DFT results

Formula & Space group & Theory & Result \\
\hline
K2SrCd2S4 & C2/m & r2SCAN+SOC & mean atomic volume 27.7 A^3/atom \\
orthorhombic nickel boride (Ni₅B₂) & Cmmm & rVV10 & DOS within ~0.2 eV of E_F 0.869 states/eV per atom; spin polarization near the Fermi level -22.29 %; highest spin moment of any atom 0.501 Bohr magnetons; MAE per atom (> 0 for easy axis) -0.020 meV atom⁻¹; magnetocrystalline anisotropy energy density (positive for an easy axis) -0.334 MJ/m³; orbital moment m_orb of the most strongly magnetic element 0.016 Bohr magnetons \\